Calculated properties

LiPd2H in #166 / r²SCAN / formation energy -0.20 eV per atom
Li2CoTiO4 in #13 / r2SCAN+U / formation energy -2.45 eV per atom
SnW3O8 in #71 / LAK (remark: doubtful: it includes the strain energy of another functional's geometry) / formation energy -1.96 eV per atom
LaRuIrO6 in #149 / r²SCAN / formation energy -1.77 eV per atom